DFT results

* TlAlSiTe4 (space group I222): HSEsol calculated electronic band gap 1.77 eV